Computed values

| compound | case | theory | remark | result |
|---|---|---|---|---|
| amorphous Al2O3 | P on O's site | HSE06 | this method missed its lab check; a learned potential made the glass | trap level σ over sites (vertical transition 0 → +1, energies from Ev) 0.16 eV; trap level σ over sites (vertical transition 0 → -1, energies from Ev) 0.20 eV; trap level σ over sites (vertical transition -1 → 0, energies from Ev) 0.32 eV |
| Zn20Sn20O60 glass (at.%) | Cu_i | HSE06 | this method missed its lab check; a learned potential made the glass | trap level σ over sites (vertical transition +3 → +2, energies from Ev) 0.32 eV; trap level σ over sites (vertical transition +1 → +2, energies from Ev) 0.11 eV |